Computed values

AlTi₇ (P4/mmm, tetragonal) by PET-OMat-S (machine-learned potential) → atomic volume 17 Å³ per atom
CuPtCa₂N (P4/mmm, tetragonal) by r²SCAN → atomic volume 18 Å³ per atom
GaRhHf₄ (P4/mmm, tetragonal) by r²SCAN → atomic volume 19 Å³ per atom
NiCoHf₂ (P2₁/m, monoclinic) by r²SCAN → atomic volume 16 Å³ per atom
CdZn4Te5 (I-4m2) by r²SCAN → atomic volume 30 Å³ per atom
bismuth nickel oxide (R3, rhombohedral) by r2SCAN+U → atomic volume 12 Å³ per atom
SnNpTlBr₆ (P3̄1c, trigonal) by r2SCAN+rVV10 → atomic volume 38 Å³ per atom
ordered ZnS₀.₆Te₀.₄ (C2, monoclinic), +1.5% uniaxial strain along [010] by LDA → atomic volume 22 Å³ per atom
GaZnZr₆ (Pm3̄, cubic) by r²SCAN → atomic volume 21 Å³ per atom
PtScSi₃ (P2/m, monoclinic) by r²SCAN → atomic volume 17 Å³ per atom
AlGa₂Hf₂ (C2/m, monoclinic) by r²SCAN → atomic volume 18 Å³ per atom
Co2SbAsSe2 (P21) by GGA-PBEsol → atomic volume 16 Å³ per atom